DFT results

Compound; Space group; Method; Result
Zr8NS2; C2/m; r2SCAN; "Vzz(N) 0.84 ×10²¹ V/m²; η of the EFG at N 0.24; N quadrupolar coupling constant CQ (absolute value) 0.417 MHz; position of the highest-frequency peak in the nitrogen NQR spectrum 0.338 MHz; Vzz(S) -2.81 ×10²¹ V/m²; η of the EFG at S 0.96"
CsRbGa2As2O7; Imm2; r2SCAN; "Vzz(As) -24.4 ×10²¹ V/m²; η of the EFG at As 0.07; As quadrupolar coupling constant CQ (absolute value) 184 MHz; position of the highest-frequency peak in the arsenic NQR spectrum 92.0 MHz"
lanthanum niobium germanide (LaNbGe); P4/nmm; r2SCAN; "Vzz(La) -2.69 ×10²¹ V/m²; η of the EFG at La 0.00; La quadrupolar coupling constant CQ (absolute value) 13.4 MHz; position of the highest-frequency peak in the lanthanum NQR spectrum 2.87 MHz; Vzz(Nb) 1.02 ×10²¹ V/m²; η of the EFG at Nb 0.00"
Pb5GeCl12; C2/m; r²SCAN+rVV10; "Vzz(Ge) 2.17 ×10²¹ V/m²; η of the EFG at Ge 0.04; Ge quadrupolar coupling constant CQ (absolute value) 10.3 MHz; position of the highest-frequency peak in the germanium NQR spectrum 1.72 MHz"
molybdenum manganese boride (MoMnB2); Amm2; r2SCAN; "Vzz(Mo) 3.78 ×10²¹ V/m²; η of the EFG at Mo 0.27; Mo quadrupolar coupling constant CQ (absolute value) 2.01 MHz; position of the highest-frequency peak in the molybdenum NQR spectrum 0.595 MHz; Vzz(Mn) -1.63 ×10²¹ V/m²; η of the EFG at Mn 0.09"
barium lanthanum niobium nitride (BaLa2NbN4); Cmcm; r2SCAN; "Vzz(Ba) 10.8 ×10²¹ V/m²; η of the EFG at Ba 0.82; Ba quadrupolar coupling constant CQ (absolute value) 61.8 MHz; position of the highest-frequency peak in the barium NQR spectrum 34.2 MHz; Vzz(La) 2.37 ×10²¹ V/m²; η of the EFG at La 0.91"
Cs2Cd2O3; P21/c; r2SCAN; "Vzz(Cs) -13.3 ×10²¹ V/m²; η of the EFG at Cs 0.95; Cs quadrupolar coupling constant CQ (absolute value) 1.10 MHz; position of the highest-frequency peak in the cesium NQR spectrum 0.214 MHz; Vzz(Cd) 8.28 ×10²¹ V/m²; η of the EFG at Cd 0.27"
Rh-Hf-Ga compound Rh2HfGa; I4/mmm; r2SCAN; "Vzz(Rh) 2.25 ×10²¹ V/m²; η of the EFG at Rh 0.00; Vzz(Hf) -2.86 ×10²¹ V/m²; η of the EFG at Hf 0.00; Hf quadrupolar coupling constant CQ (absolute value) 233 MHz; position of the highest-frequency peak in the hafnium NQR spectrum 49.9 MHz"
La10Ge3Bi3; P-62m; r2SCAN; "Vzz(Ge) 5.26 ×10²¹ V/m²; η of the EFG at Ge 0.75; Ge quadrupolar coupling constant CQ (absolute value) 24.9 MHz; position of the highest-frequency peak in the germanium NQR spectrum 3.96 MHz; Vzz(Bi) 18.5 ×10²¹ V/m²; η of the EFG at Bi 0.04"
Y2ScZnO; P4/mmm; r2SCAN; "Vzz(Y) -1.55 ×10²¹ V/m²; η of the EFG at Y 0.42; Vzz(Sc) -3.82 ×10²¹ V/m²; η of the EFG at Sc 0.00; Sc quadrupolar coupling constant CQ (absolute value) 20.3 MHz; position of the highest-frequency peak in the scandium NQR spectrum 4.35 MHz"
potassium silver plutonium sulfide (K3AgPu2S6); C2/m; r²SCAN+rVV10; "Vzz(Ag) 2.49 ×10²¹ V/m²; η of the EFG at Ag 0.21"
Rb2KCrH6; Fm-3m; r2SCAN; "Vzz(Rb) 0.005 ×10²¹ V/m²; η of the EFG at Rb 0.00; Rb quadrupolar coupling constant CQ (absolute value) 0.018 MHz; position of the highest-frequency peak in the rubidium NQR spectrum 0.009 MHz; Vzz(K) 0.009 ×10²¹ V/m²; η of the EFG at K 0.00"
Ta-Ru-Rh-Ir compound TaRuRhIr; Pmmm; r2SCAN; "Vzz(Rh) -1.82 ×10²¹ V/m²; η of the EFG at Rh 0.33"
Y4SbSe2; Cmcm; r²SCAN+rVV10; "Vzz(Sb) 14.1 ×10²¹ V/m²; η of the EFG at Sb 0.90; Sb quadrupolar coupling constant CQ (absolute value) 185 MHz; position of the highest-frequency peak in the antimony NQR spectrum 49.8 MHz; Vzz(Se) -3.21 ×10²¹ V/m²; η of the EFG at Se 0.44"
MgGeWO6; P-31c; r2SCAN; "Vzz(Mg) 0.099 ×10²¹ V/m²; η of the EFG at Mg 0.00; Mg quadrupolar coupling constant CQ (absolute value) 0.478 MHz; position of the highest-frequency peak in the magnesium NQR spectrum 0.143 MHz; Vzz(Ge) 0.129 ×10²¹ V/m²; η of the EFG at Ge 0.00"
V-Mo-Cr compound V5Mo2Cr; Pbam; r2SCAN; "Vzz(Mo) -5.81 ×10²¹ V/m²; η of the EFG at Mo 0.85; Mo quadrupolar coupling constant CQ (absolute value) 3.09 MHz; position of the highest-frequency peak in the molybdenum NQR spectrum 0.839 MHz; Vzz(Cr) 1.28 ×10²¹ V/m²; η of the EFG at Cr 0.44"
LiFeGe2O6; C2/c; r²SCAN+U; "Vzz(Li) 0.134 ×10²¹ V/m²; η of the EFG at Li 1; Li quadrupolar coupling constant CQ (absolute value) 0.130 MHz; position of the highest-frequency peak in the lithium NQR spectrum 0.075 MHz; Vzz(Fe) -3.77 ×10²¹ V/m²; η of the EFG at Fe 0.63"
K2ZnGe2O6; C222_1; r2SCAN; "Vzz(K) 2.32 ×10²¹ V/m²; η of the EFG at K 0.81; K quadrupolar coupling constant CQ (absolute value) 3.39 MHz; position of the highest-frequency peak in the potassium NQR spectrum 1.87 MHz; Vzz(Zn) 2.60 ×10²¹ V/m²; η of the EFG at Zn 0.14"
AuZr2O2; I4/mmm; r2SCAN; "Vzz(Zr) -3.11 ×10²¹ V/m²; η of the EFG at Zr 0.00; Zr quadrupolar coupling constant CQ (absolute value) 13.2 MHz; position of the highest-frequency peak in the zirconium NQR spectrum 3.97 MHz; Vzz(O) 0.68 ×10²¹ V/m²; η of the EFG at O 0.00"
Sc-Ni-Cu-Al compound Sc3NiCu2Al3; P-62m; r2SCAN; "Vzz(Al) 0.54 ×10²¹ V/m²; η of the EFG at Al 0.36; Al quadrupolar coupling constant CQ (absolute value) 1.91 MHz; position of the highest-frequency peak in the aluminum NQR spectrum 0.561 MHz"
Ta-Rh-Ir compound Ta6RhIr5; Immm; r2SCAN; "Vzz(Rh) 2.60 ×10²¹ V/m²; η of the EFG at Rh 0.06"
C12H13ClO4; P-1; r²SCAN+rVV10; "Vzz(Cl) 33.8 ×10²¹ V/m²; η of the EFG at Cl 0.11; Cl quadrupolar coupling constant CQ (absolute value) 66.7 MHz; position of the highest-frequency peak in the chlorine NQR spectrum 33.4 MHz"
AuGeP2; I-42d; r2SCAN; "Vzz(Ge) -0.34 ×10²¹ V/m²; η of the EFG at Ge 0.00; Ge quadrupolar coupling constant CQ (absolute value) 1.59 MHz; position of the highest-frequency peak in the germanium NQR spectrum 0.265 MHz; Vzz(P) 3.42 ×10²¹ V/m²; η of the EFG at P 0.94"
Sc4Se3S2; C2/m; r2SCAN; "Vzz(S) -0.59 ×10²¹ V/m²; η of the EFG at S 0.65; S quadrupolar coupling constant CQ (absolute value) 0.982 MHz; position of the highest-frequency peak in the sulfur NQR spectrum 0.525 MHz"
thulium antimonide (Tm5Sb3); P6_3/mcm; r²SCAN+rVV10; "Vzz(Sb) 6.38 ×10²¹ V/m²; η of the EFG at Sb 0.13; Sb quadrupolar coupling constant CQ (absolute value) 83.7 MHz; position of the highest-frequency peak in the antimony NQR spectrum 25.0 MHz"
barium neptunium tantalum oxide (Ba2NpTaO6); C2/m; r²SCAN+U; "Vzz(Ba) -4.93 ×10²¹ V/m²; η of the EFG at Ba 0.84; Ba quadrupolar coupling constant CQ (absolute value) 28.1 MHz; position of the highest-frequency peak in the barium NQR spectrum 15.6 MHz; Vzz(Ta) -2.28 ×10²¹ V/m²; η of the EFG at Ta 0.62"
C11H9AgClN3S; P-1; r²SCAN+rVV10; "Vzz(Ag) -24.0 ×10²¹ V/m²; η of the EFG at Ag 0.60; Vzz(S) 17.2 ×10²¹ V/m²; η of the EFG at S 0.86; S quadrupolar coupling constant CQ (absolute value) 28.9 MHz; position of the highest-frequency peak in the sulfur NQR spectrum 16.1 MHz"
yttrium scandium silicide (Y2Sc3Si4); P2_1/c; r2SCAN; "Vzz(Y) 3.75 ×10²¹ V/m²; η of the EFG at Y 0.39"
Mg-Rh-Ag compound Mg6Rh5Ag; Cmmm; r2SCAN; "Vzz(Ag) -1.62 ×10²¹ V/m²; η of the EFG at Ag 0.86"
strontium cerium indium chloride (SrCeInCl6); P-31c; r²SCAN+U; "Vzz(Sr) 2.21 ×10²¹ V/m²; η of the EFG at Sr 0.00; Sr quadrupolar coupling constant CQ (absolute value) 16.3 MHz; position of the highest-frequency peak in the strontium NQR spectrum 2.72 MHz; Vzz(In) 0.76 ×10²¹ V/m²; η of the EFG at In 0.00"
barium hafnium sulfide (Ba3Hf2S7); Cmmm; r²SCAN+rVV10; "Vzz(Hf) 9.43 ×10²¹ V/m²; η of the EFG at Hf 0.04; Hf quadrupolar coupling constant CQ (absolute value) 768 MHz; position of the highest-frequency peak in the hafnium NQR spectrum 165 MHz"
PdGeIrO6; P-31c; r2SCAN; "Vzz(Ge) 1.27 ×10²¹ V/m²; η of the EFG at Ge 0.00; Ge quadrupolar coupling constant CQ (absolute value) 6.03 MHz; position of the highest-frequency peak in the germanium NQR spectrum 1.01 MHz; Vzz(O) -11.9 ×10²¹ V/m²; η of the EFG at O 0.53"